Simulation summary

DFT (PBEsol) run on AgO₈S₂Sc (C2/m) finished: strong optical absorption onset E_onset at 10 μm⁻¹ = 4.561 eV, reflectivity R(λ = 589 nm) = 8.491 %, real refractive index (589 nm) = 1.823, 589 nm extinction coefficient = 0.000, real refractive index (193 nm) = 1.935, 193 nm extinction coefficient = 0.296
r2SCAN meta-GGA run on C₄HfSi₂Ti (P3m1) finished: strong optical absorption onset E_onset at 10 μm⁻¹ = 1.416 eV, reflectivity R(λ = 589 nm) = 30.28 %, real refractive index (589 nm) = 3.132, 589 nm extinction coefficient = 0.946, real refractive index (193 nm) = 2.523, 193 nm extinction coefficient = 2.038